Formula	Symmetry	Case	Functional	Remark	Result
monoclinic Gd₃SbO₃	#12	at 600 K	r2SCAN meta-GGA	-	force from third-order IFCs as % of that from second-order IFCs at classical thermal displacements 24; percent 4-phonon contribution to τ⁻¹ of heat-carrying phonons 18; percentage of lattice thermal conductivity from wave-like tunnelling 23
amorphous La54Al46 oxide	-	-	r2SCAN+rVV10	a learned potential made the glass	density 5.093 g/cc; elastic modulus 91.617 GPa; mean coordination of the cations 5.608; average nearest-neighbor bond length 2.249 Å; formation energy -3.516 eV atom⁻¹
half-Heusler LiMgAs	-	-	r2SCAN meta-GGA	-	energy above hull (E_hull) 0.0 meV atom⁻¹; cohesive energy of the solid 2.95 eV atom⁻¹; density 3.01 g/cc
Aurivillius-phase CaBi₂Ta₂O₉	#36	-	r2SCAN meta-GGA	-	compression modulus 83 GPa
LaSb2	C2/m	no spin	r2SCAN+rVV10	-	density 7.09 g/cc; cohesive energy of the solid 4.32 eV atom⁻¹; N(E_F) 0.384 per eV per atom
monoclinic Sr₃Pt₂Cu₄	#12	-	r2SCAN meta-GGA	-	mean imaginary part of the interband dielectric function from 800 to 2500 nm 16
elpasolite Cs₂NaErCl₆	-	Er-on-Na antisite defect	r2SCAN+rVV10 with HSE06 band edges	4f levels left out	(+2/+1) CTL above the VBM 5.00 eV; (+2/+1) CTL below the CBM 1.72 eV; (+1/0) CTL above the VBM 5.76 eV; (+1/0) CTL below the CBM 0.96 eV; (0/−1) CTL above the VBM 6.26 eV; (0/−1) CTL below the CBM 0.46 eV
tetragonal TaCu₃(001) surface	#123	-	r2SCAN meta-GGA	-	surface energy γ 1.80 J/m^2
heideite (FeTi₂S₄)	-	(100)-oriented surface, terminated by half a plane of Fe over S	r2SCAN meta-GGA	-	displacement of surface iron atoms away from the middle of the slab -0.60 Å
monoclinic Mg₃O₂S	#12	-	r2SCAN+rVV10	-	mean atomic volume 13.3 Å^3/atom
monoclinic Na₄In₃AlTe₈	#9	-	r2SCAN+rVV10	-	total magnetic moment per atom 0.00 μB per atom
rhombohedral YSc₂MgAu₄	#166	-	r2SCAN meta-GGA	-	Y 4d orbital occupancy per atom 2.2; DOS-weighted average of E − E_F over occupied Y 4d states -2.66 eV; Sc 3d orbital occupancy per atom 1.9; DOS-weighted average of E − E_F over occupied Sc 3d states -2.38 eV; Au 5d orbital occupancy per atom 9.6; DOS-weighted average of E − E_F over occupied Au 5d states -5.17 eV